DFT results

At the DFT-r2SCAN level, LaPdAuSi<sub>2</sub> [I-4m2, No. 119] shows a maximum ρλ over the transport axes of 16.3 ×10⁻¹⁶ Ω m².